{"formula": "Ca3BaSe4", "sg": "Pm-3m, no. 221", "xc": "TPSSh", "remark": "doubtful: it includes the strain energy of another functional's geometry", "alloy formation enthalpy from the Fm-3m parent compounds BaSe and CaSe [meV atom⁻¹]": 94.00}